Computed values

crystal, symmetry, method, volume [Å³ per atom]
cubic Re₂Hf, Fd3̄m, r²SCAN, 17.1